Calculated properties

Compound; Space group; Case; Theory; Log10 of Na's tracer diffusion coefficient (or its upper limit) at 600 K with 2% of its sites empty, in dynamics under a potential corrected by DFT [cm²/s]; Log ionic conductivity of Na (or its upper limit) at 600 K with 2% of its sites empty [log₁₀ of S/cm]
rhombohedral Na3YCl6 (sodium yttrium chloride); R-3; element: Na, temperature: 600, vacancies: 2; PET-MAD corrected by r²SCAN+rVV10, by classical dynamics; -6.64; -2.04